First-principles data

MAB phase Mo2AlB2 (Cmmm) was studied in DFT (r2SCAN), where its CIE L* equals 72, its color coordinate a* equals 1, its CIELAB b* equals -10 and its CIELAB chroma equals 10.

Within DFT (r2SCAN), Pd3Cu3Au2 (Pmmm) is found to have a CIE L* of 82, a color coordinate a* of 1, a CIELAB b* of 6 and a CIELAB chroma of 6.